* calcite-type NiCO$_3$: GGA-PBE cell volume V (hexagonal axes, 30 atoms) 276.9 Å³